First-principles data

PdKCsI3Cl (space group No. 6) / r2SCAN+rVV10 (remark: doubtful: it includes the strain energy of another functional's geometry) / energy of mixing from CsKPdCl4 and CsKPdI4 in the Pmmm structure 0.746 meV/atom